First-principles data

At the DFT-r2SCAN level, cubic Hf₂MnCu (space group Fm3̄m, No. 225) shows an energy above hull of 128 meV/atom, a cohesive energy of 5.01 eV/atom, a states at Fermi level of 0.64 per eV per atom, an unenhanced Sommerfeld coefficient of 6.00 mJ/(mol K²), a density of 12.3 g/cm³ and a formation energy with spin-orbit coupling of -0.056 eV/atom.

At the DFT-r2SCAN level, tetragonal VIrPt₂ (space group P4/mmm, No. 123) shows an energy above hull of 60 meV/atom, a cohesive energy of 6.26 eV/atom, a states at Fermi level of 0.93 per eV per atom, an unenhanced Sommerfeld coefficient of 8.80 mJ/(mol K²), a density of 18.23 g/cm³ and a formation energy with spin-orbit coupling of -0.465 eV/atom.